Q: What does DFT (r2SCAN) give for HfZrO4 (HZO) [Pc]?
A: The volume of the unit cell (12 atoms) is 135.1 Å³.